Ba2HOBr [Cmme] was studied in r2SCAN+rVV10, where its density equals 4.80 g/cm³, its energy above competing phases equals -1 meV/atom and its cohesive energy equals 4.37 eV/atom.
Within r2SCAN+rVV10, HgCsCl₃ [C2/c] is found to have a density of 4.78 g/cm³ and a cohesive energy of 2.58 eV/atom.
Co₂Fe₃Si₃ [P6₃/mcm] was studied in DFT (PBE), where its density equals 6.82 g/cm³, its energy above competing phases equals 43 meV/atom, its cohesive energy equals 5.22 eV/atom and its states at Fermi level equals 0.70 per eV per atom.
Within r2SCAN meta-GGA, BaPd3Ga2 [Imma] (no spin) is found to have a density of 8.59 g/cm³, a cohesive energy of 4.11 eV/atom and a states at Fermi level of 0.223 per eV per atom.
Within DFT (PBE), PbThF6 [P-6m2] is found to have a density of 7.79 g/cm³, an energy above competing phases of 83 meV/atom and a cohesive energy of 5.41 eV/atom.
GdTe₂O₅Cl [Pmma] was studied in r2SCAN+rVV10, where its density equals 6.87 g/cm³, its energy above competing phases equals 39 meV/atom and its cohesive energy equals 4.66 eV/atom.
Hg₅O₂I₂ [P-1] was studied in r2SCAN+D4, where its density equals 9.11 g/cm³ and its energy above competing phases equals 49 meV/atom.
CsSiBr₃ [R3m] was studied in r2SCAN meta-GGA, where its density equals 3.65 g/cm³, its energy above competing phases equals 139 meV/atom and its cohesive energy equals 3.00 eV/atom.
Within r2SCAN meta-GGA, LaCrGe3 [P63/mmc] is found to have a density of 6.85 g/cm³, an energy above competing phases of 4 meV/atom, a cohesive energy of 4.31 eV/atom and a states at Fermi level of 0.27 per eV per atom.
In₂La₅Ca [I4/mmm] was studied in DFT (PBEsol), where its density equals 6.50 g/cm³ and its states at Fermi level equals 1.15 per eV per atom.
BaMg2As2 [I4/mmm] was studied in DFT (PBE), where its density equals 4.27 g/cm³, its energy above competing phases equals 34 meV/atom and its cohesive energy equals 3.09 eV/atom.
AlCoSi [Pnma] was studied in r2SCAN meta-GGA, where its density equals 5.06 g/cm³, its energy above competing phases equals 117 meV/atom, its cohesive energy equals 4.64 eV/atom and its states at Fermi level equals 0.28 per eV per atom.